First-principles data

| crystal | symmetry | functional | remark | result |
|---|---|---|---|---|
| Rb2PdF3I | Amm2 | SevenNet-l3i5 (machine-learned potential) | - | unit-cell volume 348.3 Å³; number of atoms in the cell 14 |
| HfSi6C7 | R3m | MACE-MPA-0 (machine-learned potential) | - | unit-cell volume (hexagonal axes, Z = 3) 477.4 Å³; volume per atom 11.37 Å³ |
| ZrCoZn | P-62m | GGA-PBEsol | - | unit-cell volume (9 atoms) 133.8 Å³ |
| monoclinic KO3I | P21/m, No. 11 | GGA-PBEsol | - | unit-cell volume (10 atoms) 189.0 Å³ |
| tetragonal Hg5Se4Te | I-4m2, No. 119 | GGA-PBE | - | unit-cell volume 637.3 Å³; number of formula units Z 2 |
| cubic intermetallic SrLaAu2 | Fm-3m, No. 225 | r²SCAN | - | unit-cell volume (Z = 4) 430.6 Å³ |
| tetragonal intermetallic PdAu6Al | I4/mmm, No. 139 | r2SCAN+D3(BJ)-ATM | - | unit-cell volume 265.8 Å³; number of formula units Z 2; volume per atom 16.61 Å³ |
| tetragonal Al7PSb6 | I-4m2, No. 119 | r2SCAN+D4 | - | unit-cell volume (28 atoms) 776.7 Å³; volume per atom 27.74 Å³ |
| monoclinic Li8Ge2SO7 | Pm, No. 6 | GGA-PBE | - | unit-cell volume 196.5 Å³; number of atoms in the cell 18 |
| orthorhombic In2GaSbAs2 | Imm2, No. 44 | GGA-PBE | - | unit-cell volume (Z = 2) 355.8 Å³; volume per atom 29.65 Å³ |
| shandite-type Ni3Sn2S2 | - | SevenNet-l3i5 (machine-learned potential) | - | unit-cell volume (hexagonal axes, 21 atoms) 354.7 Å³ |
| Ca2PoTe | P4/mmm | GGA-PBEsol | - | unit-cell volume 129.5 Å³; number of atoms in the cell 4 |
| Hf2Ti2C3 | C2/m | r²SCAN | - | unit-cell volume (14 atoms) 182.3 Å³ |
| triclinic NiB8 (nickel boride) | P-1, No. 2 | r²SCAN | - | unit-cell volume 539.3 Å³; number of atoms in the cell 72 |
| rutile TiO2 | P42/mnm | HSE | - | unit-cell volume 61.78 Å³; number of formula units Z 2 |
| orthorhombic HfZrSiGe | Pmma, No. 51 | MACE-MPA-0 (machine-learned potential) | doubtful | unit-cell volume 148.2 Å³; number of atoms in the cell 8 |